| Formula | Space group | Theory | Mass density [g/cm³] | Formation energy ΔEcp relative to the most competing phases [meV per atom] | Atomization energy per atom [eV per atom] |
|---|---|---|---|---|---|
| Na2CdSiO4 | I-42m | DFT-r2SCAN | 3.85 | 46 | 4.59 |